{"compound": "ilmenite CdSnO₃", "space_group": "R3̄", "system": "electrons", "method": "HSE06 with spin–orbit coupling", "Seebeck coefficient (1e+18 cm⁻³ doping, 900 K) [uV/K]": -446, "Seebeck coefficient (1e+19 cm⁻³ doping, 900 K) [uV/K]": -252, "Seebeck coefficient (1e+20 cm⁻³ doping, 900 K) [uV/K]": -94}
{"compound": "DyTiO3Cl", "space_group": "C2/m", "system": "electrons", "method": "HSE06 hybrid DFT", "remark": "The electrons are so heavy that they may hop rather than move in bands, which the calculation assumes", "Seebeck coefficient (1e+18 cm⁻³ doping, 900 K) [uV/K]": -797, "Seebeck coefficient (1e+19 cm⁻³ doping, 900 K) [uV/K]": -598, "Seebeck coefficient (1e+20 cm⁻³ doping, 900 K) [uV/K]": -400, "Seebeck coefficient (1e+21 cm⁻³ doping, 900 K) [uV/K]": -198}